compound, symmetry, functional, remark, highest phonon wavenumber at q = 0 (without LO–TO splitting) [1/cm]
CoPt5, "C2/m, #12", PET-OMat-S (machine-learned potential), without LO-TO splitting, 193